SevenNet-l3i5 (machine-learned potential) run on AlAgNaF6 (space group C2) (remark: doubtful) finished: energy of formation = -2.61 eV per atom
r²SCAN run on Fe17Er2C3 (space group R-3m) finished: energy of formation = -0.07 eV per atom
RPA@r²SCAN run on SnRbP (space group P3m1) finished: energy of formation = -0.42 eV per atom
HSE06 run on PdSrCl6 (space group R-3m) (remark: doubtful: it relaxed to a cell whose proportions differ from the given one's by over 8%) finished: energy of formation = -1.21 eV per atom
r²SCAN run on Pt5Cr (space group Cmmm) finished: energy of formation = -0.24 eV per atom
r²SCAN run on RbPuSbO6 (space group Imma) finished: energy of formation = -2.13 eV per atom
LDA run on Hg2Zn2SeTe3 (space group P3m1) finished: energy of formation = -0.28 eV per atom
r²SCAN run on Au2SiS3 (space group Cc) finished: energy of formation = -0.33 eV per atom
r²SCAN run on ZrZnGe (space group P4/nmm) finished: energy of formation = -0.55 eV per atom
SevenNet-l3i5 (machine-learned potential) run on Sb2SeO6 (space group Ccce) finished: energy of formation = -0.90 eV per atom
r²SCAN+rVV10 run on ZnRhBa2 (space group P63/mmc) finished: energy of formation = -0.32 eV per atom
PBEsol run on Pt2La8Se2Te3S (space group C2/m) finished: energy of formation = -1.57 eV per atom
r²SCAN run on AgNi2Mo (space group P4/mmm) finished: energy of formation = 0.14 eV per atom
LDA run on Ti2HfScN4 (space group P2/m) (remark: doubtful: it includes the strain energy of another functional's geometry) finished: energy of formation = -2.22 eV per atom
r²SCAN run on AgYTe2 (space group P-421m) finished: energy of formation = -1.09 eV per atom
LDA run on LaAsO4 (space group I41/a) (remark: doubtful: it includes the strain energy of another functional's geometry) finished: energy of formation = -2.72 eV per atom [observed: LaAsO4 (P21/c): formation enthalpy = -1556.9 kJ/mol (298 K)]
r²SCAN run on GaInCa2F8 (space group P2/m) finished: energy of formation = -3.30 eV per atom
r²SCAN+rVV10 run on SnBeAg2Te4 (space group I-42m) finished: energy of formation = -0.18 eV per atom
PET-OMAD-S (machine-learned potential) run on HgMg2S2Te (space group P3m1) finished: energy of formation = -0.85 eV per atom
PBEsol run on InMo2C (space group R3m) finished: energy of formation = -0.07 eV per atom
AM05 run on ZnK2Se2 (space group Ibam) finished: energy of formation = -1.01 eV per atom
optB88-vdW run on inverse spinel Fe2MgO4 (space group Imma) finished: energy of formation = -1.96 eV per atom [observed: Fe2MgO4 (magnesioferrite, cubic, Fd-3m): formation enthalpy = -1430 kJ/mol, or -2.1169 eV/atom (298 K)]
r²SCAN run on Rh2CoFe (space group P4/mmm) finished: energy of formation = -0.12 eV per atom
r²SCAN run on Sc2SbS (space group R-3m) finished: energy of formation = -1.55 eV per atom
r²SCAN run on Ge2SnS2Te (space group I4/mmm) finished: energy of formation = -0.04 eV per atom
r²SCAN run on Sr3Cu2In7 (space group R-3m) finished: energy of formation = -0.39 eV per atom
r²SCAN+rVV10 run on Sn2CaBr6 (space group C2/m) finished: energy of formation = -1.31 eV per atom
PBEsol run on Ni4CoAu2In3 (space group Pm) finished: energy of formation = 0.05 eV per atom
SevenNet-0 (machine-learned potential) run on Sn6SiO8 (space group F-43m) finished: energy of formation = -1.62 eV per atom
HSE06 run on Ta8SiGe3 (space group P422) finished: energy of formation = -0.47 eV per atom
BLYP run on Ag3YLa2O6 (space group C2/m) (remark: doubtful: it includes the strain energy of another functional's geometry) finished: energy of formation = -2.40 eV per atom
r²SCAN run on Ga5Co2Sc4 (space group P2/m) finished: energy of formation = -0.49 eV per atom